## Ta3Co5B2 (P4/mbm), double counting: fixed, bands: pbesol, kelvin: 600
PBEsol+DMFT at 600 K with a fixed double counting, paramagnetic results
gap in the paramagnetic DMFT spectral function: 0.0 eV
ratio of the DMFT effective mass to the band mass: 1.57
γ_DMFT per f.u.: 50.5 mJ/(mol K²)
maximum persistent local magnetic moment along one axis in the paramagnetic state (DMFT): 0.46 Bohr magnetons
maximum instantaneous local moment along a single axis (DMFT): 1.49 Bohr magnetons

## Ag3AuIn2Ga2Te8 (P-4, no. 81)
r2SCAN+rVV10 results
volume: 31.6 Å³/atom

## CsAlS2 (C2/c, no. 15), +0.8% uniaxial strain along [010]
DFT (r2SCAN) results
unit-cell edge length a: 7.515 Å
b: 12.49 Å
unit cell dimension c: 5.788 Å
D_calc: 2.958 g/cm^3
mean nearest-neighbor separation: 2.620 Å
shortest Cs–neighbor distance in the first coordination shell: 3.713 Å

## Pd5CuAu4 (P4/mmm)
DFT (r2SCAN) results
G: 42.7 GPa
modulus of elasticity: 118 GPa
Poisson's ratio: 0.38
D_calc: 14.7 g/cm^3
bulk modulus B: 171 GPa
A^U: 1.7

## SrAg2SiS4 (I222)
DFT (r2SCAN) results
NN Si–S separation: 2.13 Å
NN Ag–S separation: 2.51 Å
NN Sr–S separation: 3.15 Å

## RbErO2 (R-3m, no. 166), p-type transport
r2SCAN+SOC results
thermopower at 300 K for a doping level of 1e+18 cm⁻³: 722 μV/K
thermopower at 300 K for a doping level of 1e+19 cm⁻³: 525 μV/K
thermopower at 300 K for a doping level of 1e+20 cm⁻³: 337 μV/K
thermopower at 300 K for a doping level of 1e+21 cm⁻³: 173 μV/K

## tantalum pentoxide (Ta2O5) (C2/m, no. 12)
HSE06+BSE results
exciton binding energy (lowest direct state): 0.776 eV
photon energy of the first optically allowed exciton resonance: 4.103 eV
refractive index n at 589 nm with electron-hole interaction: 2.070
measured: Ta2O5 (phase not stated): refractive index 2.27 (at 488 nm)

## C6H6N4O3Pb (P-1, no. 2)
r2SCAN+SOC results
valence-band spin-splitting energy: 0.00 meV
spin-splitting parameter α of the valence band: 0.00 eV Å
conduction-band spin splitting Δ_c: 0.00 meV
spin-splitting coefficient α for conduction electrons: 0.00 eV Å

## AgIn(SeO4)2 (C2/m, no. 12)
DFT (r2SCAN) results
calculated E_g^dir: 1.66 eV

## Rb2Li2SnO4 (C2/m, no. 12)
DFT (r2SCAN) results
EFG tensor eigenvalue V_zz for Rb: -6.95 ×10²¹ V/m²
asymmetry parameter η of the Rb EFG tensor: 0.02
magnitude of C_Q(Rb): 22.4 MHz
maximum rubidium nuclear quadrupole resonance (NQR) frequency: 11.2 MHz
EFG tensor eigenvalue V_zz for Li: -0.16 ×10²¹ V/m²
asymmetry parameter η of the Li EFG tensor: 0.44

## Mg3RhAg2 (P4/mmm, no. 123)
DFT (r2SCAN) results
formation energy per atom: -0.32 eV per atom

## HfTi2Se4 (C2/m)
DFT (r2SCAN) results
K/μ: 1.59
speed of longitudinal sound waves: 4.27 km/s
transverse speed of sound: 2.50 km/s
average sound velocity: 2.77 km/s
Debye temperature: 299 K
κ_L,min: 0.68 W m-1 K-1

## MgAu2F8 (I422, no. 97)
hybrid DFT (HSE06) results
remark: doubtful: two programs disagree under PBEsol
calculated lowest direct band-gap energy E_dir: 3.889 eV

## YPdSn (P-62m, no. 189)
DFT (r2SCAN) results
average atomic basin volume of yttrium from Bader analysis: 15.8 Å³
average atomic basin volume of palladium from Bader analysis: 24.4 Å³
average atomic basin volume of tin from Bader analysis: 25.0 Å³

## CsGeBiCl6 (P312), on the lattice of CsGeBiBr6
HISS results
calculated lowest direct band-gap energy E_dir: 4.258 eV

## ordered Zr0.5Ti0.5S2 (C2/m, no. 12)
r2SCAN+rVV10 results
volume: 21.1 Å³/atom